DFT results

hybrid DFT (HSE06) run on Cs3SnGe2Cl9 [P-3m1] finished: theoretical band gap = 1.22 eV
DFT (PBEsol) run on InN [P4₂/mnm, tetragonal], -1.5% equibiaxial strain in (001), other strain components zero finished: theoretical band gap = 0.00 eV [experiment: unstrained InN (phase not stated): band gap 0.7 eV (approximate, revised value)]
hybrid DFT (HSE06) run on Mg₂SrTe₃ [P3̄m1, trigonal] finished: theoretical band gap = 1.74 eV
hybrid DFT (HSE06) run on ScMgON [P4/mmm, tetragonal] finished: theoretical band gap = 2.01 eV
an optimally tuned hybrid with spin-orbit coupling run on GaZn₂AgSe₄ [I4̄2m, tetragonal] finished: theoretical band gap = 2.19 eV
mTASK run on Ag₂BaGeSe₂Te₂ [Fmm2, orthorhombic], lattice fixed to that of BaAg₂SiSe₂Te₂ finished: theoretical band gap = 0.90 eV
DFT (r2SCAN) run on RbPt3In5Ga [Pmmn] finished: theoretical band gap = 0.00 eV
MS-PBEl run on Bi₅InCa₂ [I4/mmm, tetragonal] finished: theoretical band gap = 0.00 eV